First-principles data

Task: estimate the MEAM (force field) result for Pd$_2$Cu (space group #139).
Answer: unit cell volume 79.95 Å³ and number of formula units Z 2